According to DFT-PBE, chalcopyrite ZnSiN2 has a net moment of 0.00 μB/formula unit.
According to DFT (r2SCAN), Ac2 F1 La6 N1 O10 in Pm, No. 6 has a net magnetic moment of 0.00 μB/formula unit.
At the DFT (r2SCAN) level, Cs1 Li1 O2 Zn1 in I-4m2, No. 119 shows a magnetic moment per formula unit of 0.00 μB.
At the r2SCAN+rVV10 level, Bi2 Cs3 F9 in R-3m, No. 166 shows a magnetic moment per formula unit of 0.00 μB.
According to r2SCAN+U, Ag3 O8 V2 in P-1, No. 2 has a total magnetic moment per formula unit of 0.00 μB.
According to r2SCAN+U+rVV10, Co3 Na1 O6 in C2/m, No. 12 has a magnetic moment of 0.00 μB/formula unit.
At the GAM level, Co3 Pd1 in Immm, No. 71 (remark: another spin order may be lower) shows a total spin moment per formula unit of 6.00 μB.
At the vdW-DF-cx level, α-CoI2 in P-3m1, No. 164 shows a magnetic moment per formula unit of 1.00 μB.
According to DFT (LDA), hexagonal YMnO3 in P6_3cm, No. 185 (remark: in its own antiferromagnetic order) has a total magnetic moment of 0.00 μB/formula unit.
At the hybrid DFT (HSE06) level, Co1 Fe1 Ni3 in Cm, No. 8 shows a total magnetic moment of 7.56 μB per formula unit.
At the DFT (LDA) level, K3ReH6 in Fm-3m (remark: other calculations of this phase find no net moment) shows a magnetic moment per formula unit of 2.0 μB.
According to hybrid DFT (HSE06), LiSrP in P63/mmc has a net moment per formula unit of 0.00 μB.
According to DFT-PBEsol, L21 Ni2MnGa has a total magnetic moment per formula unit of 3.98 μB.
At the DFT-PBEsol level, WCo2 in Fd-3m shows a total magnetic moment of 0.33 μB/formula unit.
According to r2SCAN+U, Mn1 Na1 Ni2 O6 in C2, No. 5 has a magnetic moment of 0.00 μB/formula unit.
According to HISS, C3 Cr1 Si1 Ti1 in P3m1, No. 156 (remark: another spin order may be lower) has a total magnetic moment of 2.00 μB per formula unit.
According to r2SCAN+U, Al2 O6 W1 in P-31m, No. 162 has a net magnetic moment of 0.00 μB per formula unit.
At the DFT (r2SCAN) level, La3AgN in Pnma shows a total spin moment of 0.00 μB per formula unit.
At the DFT (r2SCAN) level, Cd1 Se4 Si1 Zn1 in I-4, No. 82 shows a total magnetic moment per formula unit of 0.00 μB.
According to r2SCAN+rVV10, Ca1 Ni1 Sr1 in P2_1/m, No. 11 has a total spin moment of 0.00 μB per formula unit.
According to DFT (r2SCAN), γ′-Fe4N in Pm-3m, No. 221 has a net magnetic moment of 10.91 μB per formula unit.
According to DFT (r2SCAN), Ag1 As2 La1 Mg1 in P3m1, No. 156 has a net moment per formula unit of 0.00 μB.
At the WC level, Co4 Sn2 Ti1 V1 in P4/mmm, No. 123 (remark: doubtful: the smearing may have much effect on the result; another spin order may be lower) shows a total magnetic moment per formula unit of 4.82 μB.
At the r2SCAN+SOC level, C1 Mn2 Sb1 in P6_3/mmc, No. 194 (remark: another spin order may be lower) shows a total spin moment per formula unit of 5.20 μB.